r2SCAN + SOC predicts that electrons in Sr2InTaO6 (space group Fm-3m) has a thermopower at 600 K for a doping level of 1e+18 cm⁻³ of -813 μV K⁻¹, a thermopower at 600 K for a doping level of 1e+19 cm⁻³ of -615 μV K⁻¹, a thermopower at 600 K for a doping level of 1e+20 cm⁻³ of -417 μV K⁻¹ and a thermopower at 600 K for a doping level of 1e+21 cm⁻³ of -228 μV K⁻¹.